With PBEsol, we obtain for Y2Cu3In [Cm] a unit-cell volume (Z = 2) of 226.8 Å³.
With r2SCAN, we obtain for In2Ga2AsP3 [Pmm2] a unit-cell volume of 188.2 Å³, a number of formula units Z of 1 and a volume per atom of 23.53 Å³.
Calculations on PuPaBa2O6 [Fm-3m] with r2SCAN yield a unit-cell volume of 714.0 Å³ and a number of formula units Z of 4.
With EAM (force field), we obtain for B2 AlCo [Pm-3m] a unit-cell volume (2 atoms) of 21.88 Å³.
With MACE-MPA-0 (machine-learned potential), we obtain for Al3Ga2O8 [C2/m] a unit-cell volume (Z = 2) of 263.0 Å³.
With PET-OMat-S (machine-learned potential), we obtain for AlZn2NO2 [Cmc2_1] a unit-cell volume of 281.3 Å³ and a number of formula units Z of 4.
With Stillinger-Weber (force field), we obtain for HgCd4S5 [I-4m2] a unit-cell volume of 497.9 Å³ and a number of formula units Z of 2.
With EAM (force field), we obtain for Au3Pd [Pmm2] a unit-cell volume of 65.82 Å³ and a number of formula units Z of 1.
Calculations on Ga2InCsI8 [R-3] with r2SCAN+rVV10 yield a unit-cell volume (hexagonal axes, Z = 3) of 1553 Å³.
With LDA, we obtain for wurtzite AlP [P6_3mc] a unit-cell volume of 80.63 Å³ and a number of atoms in the cell of 4.
Calculations on Co2Y2SiGe [Imma] with r2SCAN+rVV10 yield a unit-cell volume of 419.7 Å³ and a number of formula units Z of 4.
Calculations on Mn4CrGeC [Cmc2_1] with PBE yield a unit-cell volume of 626.1 Å³ and a number of atoms in the cell of 56.
Calculations on SrLiSb [P-6m2] with HSE06 yield a unit-cell volume of 86.04 Å³ and a number of atoms in the cell of 3.
Calculations on Ni3Co3Fe2 [P4mm] with PBEsol yield a unit-cell volume of 84.70 Å³ and a number of atoms in the cell of 8.
Calculations on Zn5MgO6 [P31m] with MACE-MPA-0 (machine-learned potential) yield a unit-cell volume (Z = 1) of 148.3 Å³ and a volume per atom of 12.36 Å³.
Calculations on V3Sn3C4Ge2 [Pmm2] with SevenNet-0 (machine-learned potential) yield a unit-cell volume of 202.3 Å³, a number of formula units Z of 1 and a volume per atom of 16.85 Å³.